Simulation summary

Within r²SCAN+rVV10 shifted to the HSE06 gap, Rb<sub>2</sub>Pu<sub>2</sub>HfS<sub>6</sub> (C2/m) is found to have a theoretical absorption onset energy minus bandgap of 0.22 eV, a photon energy hν at the 10 per micron onset of direct absorption of 3.16 eV, an α at 589 nm (direct transitions only) of 0.00 per μm and a limiting efficiency of a 0.5-micrometre-thick solar cell based on the direct absorption spectrum of 9.9 %.